According to DFT-r2SCAN, Gd$_2$Ni$_2$Al (space group Immm, No. 71) has a unit cell volume of 190.4 Å³ and a number of formula units Z of 2.
According to PBE+U, BaSrMnO$_4$ (space group Pna2$_1$, No. 33) has a unit cell volume of 473.5 Å³, a number of atoms in the cell of 28 and a volume per atom of 16.91 Å³.